Formula; Symmetry; Method; Result
K2CaUSe4; P2/m, no. 10; r2SCAN+rVV10; "cell volume 235.4 Å³; number of atoms in the cell 8; volume per atom 29.43 Å³"
AlGaB2N4; P-42m, no. 111; LDA; "unit cell volume 64.27 Å³; number of formula units Z 1"
Au5Sn; C2/m, no. 12; MACE-MPA-0 (machine-learned potential); conventional cell volume (Z = 2) 228.9 Å³
TiVSi4; F222, no. 22; PET-OMAD-S (machine-learned potential); "unit cell volume 315.0 Å³; number of atoms in the cell 24; volume per atom 13.12 Å³"
Sr2LuIn3O8; R-3m; r2SCAN; volume of the conventional unit cell (hexagonal axes, 42 atoms) 645.5 Å³
TiCr2Ag9; P4/mmm, no. 123; PBEsol; "cell volume 199.6 Å³; number of formula units Z 1"
LaAuPdGe2; I-4m2, no. 119; MACE-MPA-0 (machine-learned potential); "volume of the conventional unit cell (10 atoms) 205.0 Å³; volume per atom 20.50 Å³"
LiAu3; I4/mmm, no. 139; AM05; "volume of the unit cell 129.4 Å³; number of atoms in the cell 8; volume per atom 16.17 Å³"
AgCuNiSn; Pmm2, no. 25; PET-OMat-S (machine-learned potential); "cell volume V 123.8 Å³; number of atoms in the cell 8; volume per atom 15.48 Å³"
TmBi2O4I; P4/mmm, no. 123; PBE; "conventional cell volume 149.4 Å³; number of atoms in the cell 8; volume per atom 18.67 Å³"
ZrTaC; P2_1/m, no. 11; optB88-vdW; cell volume (6 atoms) 92.10 Å³
CuTiBr6; P-1, no. 2; r2SCAN+rVV10; "unit-cell volume 495.2 Å³; number of formula units Z 2"